DFT results

- NaBiZnTe3 (P21/m): r²SCAN+rVV10 electric field gradient Vzz at Na 0.44 ×10²¹ V/m², EFG asymmetry (Na) 0.18, abs(CQ) for Na 1.10 MHz, maximum sodium nuclear quadrupole resonance (NQR) frequency 0.554 MHz, electric field gradient Vzz at Bi -6.74 ×10²¹ V/m², EFG asymmetry (Bi) 0.84
- monoclinic Ca3La2Rh2 (#12): r2SCAN meta-GGA electric field gradient Vzz at La -5.26 ×10²¹ V/m², EFG asymmetry (La) 0.69, abs(CQ) for La 26.2 MHz, maximum lanthanum nuclear quadrupole resonance (NQR) frequency 5.33 MHz, electric field gradient Vzz at Rh -11.4 ×10²¹ V/m², EFG asymmetry (Rh) 0.35
- Rb4NpF10 (I4/m): r²SCAN+U electric field gradient Vzz at Rb 3.97 ×10²¹ V/m², EFG asymmetry (Rb) 0.93, abs(CQ) for Rb 12.8 MHz, maximum rubidium nuclear quadrupole resonance (NQR) frequency 7.27 MHz
- MgTi3Ni4 (R-3m): r2SCAN meta-GGA electric field gradient Vzz at Mg 0.06 ×10²¹ V/m², EFG asymmetry (Mg) 0.00, abs(CQ) for Mg 0.302 MHz, maximum magnesium nuclear quadrupole resonance (NQR) frequency 0.091 MHz
- Ca2TaMoO6 (C2/m): r²SCAN+U electric field gradient Vzz at Ca -2.86 ×10²¹ V/m², EFG asymmetry (Ca) 0.51, abs(CQ) for Ca 2.82 MHz, maximum calcium nuclear quadrupole resonance (NQR) frequency 0.589 MHz, electric field gradient Vzz at Ta -4.15 ×10²¹ V/m², EFG asymmetry (Ta) 0.14
- tetragonal NaMnAs (#129): r2SCAN meta-GGA electric field gradient Vzz at Na -0.29 ×10²¹ V/m², EFG asymmetry (Na) 0.00, abs(CQ) for Na 0.723 MHz, maximum sodium nuclear quadrupole resonance (NQR) frequency 0.361 MHz, electric field gradient Vzz at Mn 1.82 ×10²¹ V/m², EFG asymmetry (Mn) 0.00
- monoclinic PbOsBr6 (#15): r²SCAN+rVV10 electric field gradient Vzz at Pb 9.08 ×10²¹ V/m², EFG asymmetry (Pb) 0.28
- triclinic C20H20F6O4PS8 (#2): r²SCAN+rVV10 electric field gradient Vzz at P 0.42 ×10²¹ V/m², EFG asymmetry (P) 0.56
- monoclinic CrO2F2 (#14): r²SCAN+rVV10 electric field gradient Vzz at Cr -5.58 ×10²¹ V/m², EFG asymmetry (Cr) 0.90, abs(CQ) for Cr 20.2 MHz, maximum chromium nuclear quadrupole resonance (NQR) frequency 11.4 MHz
- orthorhombic MgInGa4 (#71): r2SCAN meta-GGA electric field gradient Vzz at Mg -0.96 ×10²¹ V/m², EFG asymmetry (Mg) 0.22, abs(CQ) for Mg 4.60 MHz, maximum magnesium nuclear quadrupole resonance (NQR) frequency 1.37 MHz, electric field gradient Vzz at In -9.67 ×10²¹ V/m², EFG asymmetry (In) 0.44
- ZrAgAl2 (P4/mmm): r2SCAN meta-GGA electric field gradient Vzz at Al 2.83 ×10²¹ V/m², EFG asymmetry (Al) 0.06, abs(CQ) for Al 10.0 MHz, maximum aluminum nuclear quadrupole resonance (NQR) frequency 3.01 MHz
- monoclinic K2SiSe3 (#12): r²SCAN+rVV10 electric field gradient Vzz at Si -3.05 ×10²¹ V/m², EFG asymmetry (Si) 0.65
- MgNiPuO6 (C2/c): r²SCAN+U electric field gradient Vzz at Mg 0.80 ×10²¹ V/m², EFG asymmetry (Mg) 0.27, abs(CQ) for Mg 3.83 MHz, maximum magnesium nuclear quadrupole resonance (NQR) frequency 1.13 MHz, electric field gradient Vzz at Ni -4.75 ×10²¹ V/m², EFG asymmetry (Ni) 0.06
- trigonal SrCaCu2Si2 (#164): r2SCAN meta-GGA electric field gradient Vzz at Si -1.00 ×10²¹ V/m², EFG asymmetry (Si) 0.00
- monoclinic CdZnTeSe (#9): r²SCAN+rVV10 electric field gradient Vzz at Cd 1.89 ×10²¹ V/m², EFG asymmetry (Cd) 0.36, electric field gradient Vzz at Zn -0.97 ×10²¹ V/m², EFG asymmetry (Zn) 0.32, abs(CQ) for Zn 2.86 MHz, maximum zinc nuclear quadrupole resonance (NQR) frequency 0.841 MHz
- Zr2Ti (Cmcm): r2SCAN meta-GGA electric field gradient Vzz at Zr 5.69 ×10²¹ V/m², EFG asymmetry (Zr) 0.36, abs(CQ) for Zr 24.2 MHz, maximum zirconium nuclear quadrupole resonance (NQR) frequency 7.09 MHz, electric field gradient Vzz at Ti -1.03 ×10²¹ V/m², EFG asymmetry (Ti) 0.09
- C12H42Cl14N6Pb (P-1): r²SCAN+rVV10 electric field gradient Vzz at Pb -8.54 ×10²¹ V/m², EFG asymmetry (Pb) 0.70
- LaMnIrSi2 (I-4m2): r2SCAN meta-GGA electric field gradient Vzz at La -5.38 ×10²¹ V/m², EFG asymmetry (La) 0.37, abs(CQ) for La 26.8 MHz, maximum lanthanum nuclear quadrupole resonance (NQR) frequency 5.66 MHz, electric field gradient Vzz at Mn 0.94 ×10²¹ V/m²
- tetragonal BaAgAl6 (#123): r2SCAN meta-GGA electric field gradient Vzz at Ba 3.81 ×10²¹ V/m², EFG asymmetry (Ba) 0.00, abs(CQ) for Ba 21.7 MHz, maximum barium nuclear quadrupole resonance (NQR) frequency 10.9 MHz, electric field gradient Vzz at Ag 2.83 ×10²¹ V/m², EFG asymmetry (Ag) 0.00
- MgTaNi4 (F-43m): r2SCAN meta-GGA electric field gradient Vzz at Mg 0.00 ×10²¹ V/m², electric field gradient Vzz at Ta 0.00 ×10²¹ V/m², electric field gradient Vzz at Ni -4.12 ×10²¹ V/m², EFG asymmetry (Ni) 0.00, abs(CQ) for Ni 16.2 MHz, maximum nickel nuclear quadrupole resonance (NQR) frequency 8.08 MHz
- monoclinic BaSr2PbI8 (#10): r²SCAN+rVV10 electric field gradient Vzz at Ba 2.45 ×10²¹ V/m², EFG asymmetry (Ba) 0.89, abs(CQ) for Ba 14.0 MHz, maximum barium nuclear quadrupole resonance (NQR) frequency 7.86 MHz, electric field gradient Vzz at Sr -1.05 ×10²¹ V/m², EFG asymmetry (Sr) 0.83
- hexagonal YHfCoAs2 (#186): r2SCAN meta-GGA electric field gradient Vzz at Co 0.81 ×10²¹ V/m², EFG asymmetry (Co) 0.00, abs(CQ) for Co 8.18 MHz, maximum cobalt nuclear quadrupole resonance (NQR) frequency 1.75 MHz
- CuS3O9 (Cc): r2SCAN meta-GGA electric field gradient Vzz at Cu -18.3 ×10²¹ V/m², EFG asymmetry (Cu) 0.03, abs(CQ) for Cu 97.6 MHz, maximum copper nuclear quadrupole resonance (NQR) frequency 48.8 MHz
- Ba4CaMg5 (P4/mmm): r2SCAN meta-GGA electric field gradient Vzz at Ca 1.38 ×10²¹ V/m², EFG asymmetry (Ca) 0.00, abs(CQ) for Ca 1.36 MHz, maximum calcium nuclear quadrupole resonance (NQR) frequency 0.291 MHz